Computed values

| formula | space group | theory | result |
|---|---|---|---|
| V2Pd3 | Cmcm | PBEsol | unit cell volume (Z = 4) 276.2 Å³ |
| Mg<sub>2</sub>Ge<sub>3</sub>O<sub>8</sub> | P6<sub>3</sub>mc | r²SCAN+U | unit cell volume (Z = 2) 266.8 Å³ |
| Ag<sub>2</sub>ZnSnS<sub>3</sub>Te | Cm | SG4 | unit cell volume (16 atoms) 384.0 Å³; volume per atom 24.00 Å³ |
| HfRuIrGa | F-43m | PBEsol | unit cell volume 240.8 Å³; number of formula units Z 4 |
| MgHg<sub>2</sub>CoO<sub>4</sub> | Cm | r2SCAN | unit cell volume 226.4 Å³; number of formula units Z 2 |
| VS | Cm | r²SCAN+rVV10 | unit cell volume 111.4 Å³; number of formula units Z 4 |
| LaRuIn | P-62m | r2SCAN | unit cell volume 206.3 Å³; number of atoms in the cell 9 |
| cubic Rb<sub>2</sub>S | - | PBE | unit cell volume (12 atoms) 480.2 Å³ |
| Ba2SrCa | Fm-3m | r2SCAN | unit cell volume 920.5 Å³; number of formula units Z 4 |
| HgCd3Te4 | I-42m | HSE06+D3 | unit cell volume (16 atoms) 535.4 Å³ |
| In3GaSe4 | P3m1 | MACE-MPA-0+D3(BJ) (machine-learned potential) | unit cell volume 231.6 Å³; number of formula units Z 1 |
| ScPb2NbO6 | Amm2 | PBEsol | unit cell volume 274.3 Å³; number of formula units Z 2 |
| Li<sub>3</sub>Mg<sub>2</sub>RhO<sub>6</sub> | C2/m | r2SCAN | unit cell volume (Z = 2) 217.4 Å³ |
| SiSO<sub>4</sub> | P1 | r²SCAN+rVV10 | unit cell volume 1048 Å³; number of formula units Z 13; volume per atom 13.44 Å³ |
| TaV<sub>2</sub> Laves phase | Fd-3m | PBE | unit cell volume 364.3 Å³; number of atoms in the cell 24 |
| KBeSb | P6<sub>3</sub>/mmc | PBEsol | unit cell volume (6 atoms) 162.6 Å³; volume per atom 27.10 Å³ |
| Cd<sub>4</sub>ZnBe<sub>3</sub>S<sub>8</sub> | Pc | r²SCAN+rVV10 | unit cell volume (Z = 2) 627.8 Å³ |
| InGaAlN<sub>3</sub> | Cc | vdW-DF2 | unit cell volume 324.3 Å³; number of formula units Z 4 |
| InVO4 | Cmcm | PBEsol | unit cell volume 326.4 Å³; number of formula units Z 4 |
| RbUO<sub>3</sub> | Pm-3m | r2SCAN | unit cell volume (5 atoms) 81.30 Å³; volume per atom 16.26 Å³ |
| Te2O5 | P21 | r2SCAN | unit cell volume 199.5 Å³; number of atoms in the cell 14 |
| Na<sub>3</sub>InCl<sub>6</sub> | P2<sub>1</sub>/c | r²SCAN+rVV10 | unit cell volume 464.4 Å³; number of formula units Z 2; volume per atom 23.22 Å³ |
| RbPd<sub>3</sub>TlPb<sub>4</sub> | P6/mmm | r2SCAN | unit cell volume (9 atoms) 257.3 Å³; volume per atom 28.59 Å³ |
| Co<sub>2</sub>NiIn | P4/mmm | r2SCAN | unit cell volume 52.31 Å³; number of formula units Z 1 |
| ZrTaC<sub>2</sub> | P4/mmm | optB88-vdW | unit cell volume (4 atoms) 48.30 Å³; volume per atom 12.07 Å³ |
| Ag<sub>3</sub>AsS<sub>4</sub> | I-42m | HSE06 | unit cell volume 369.9 Å³; number of formula units Z 2; volume per atom 23.12 Å³ |
| Cl | C2/m | HSE06+D3 | unit cell volume 261.3 Å³; number of atoms in the cell 8 |
| 3R-WS2 | R3m | GFN1-xTB (tight binding) | unit cell volume (hexagonal axes, 9 atoms) 152.5 Å³; volume per atom 16.95 Å³ |
| CuTeF<sub>6</sub> | Cc | r²SCAN+U | unit cell volume 459.2 Å³; number of formula units Z 4 |
| Y<sub>2</sub>NiZn | P4/mmm | MACE-MPA-0 (machine-learned potential) | unit cell volume (4 atoms) 84.49 Å³ |
| Cs<sub>2</sub>HgO<sub>2</sub> | I4/mmm | PBEsol | unit cell volume (10 atoms) 283.8 Å³ |
| UCo<sub>2</sub>Ge<sub>2</sub> | I4/mmm | r2SCAN | unit cell volume 160.3 Å³; number of formula units Z 2; volume per atom 16.03 Å³ |